Task: estimate the r2SCAN result for Ca₂Pt₄Ga₃Ge (No. 115).
Answer: states at the Fermi level per eV per atom of its element (Ca 3d) 0.41, states at the Fermi level per eV per atom of its element (Pt 5d) 0.26, states at the Fermi level per eV per atom of its element (Ga 4s) 0.068, states at the Fermi level per eV per atom of its element (Ga 4p) 0.45, states at the Fermi level per eV per atom of its element (Ge 4s) 0.045 and states at the Fermi level per eV per atom of its element (Ge 4p) 0.59